Simulation summary

crystal  space group  functional  result
MgInO(BO₃)  Pnma, No. 62  DFT-r2SCAN  cell volume 298.5 Å³; number of atoms in the cell 28; volume per atom 10.66 Å³
RuPt₃ intermetallic  P4/mmm, No. 123  DFT-PBEsol  volume of the unit cell (Z = 1) 58.32 Å³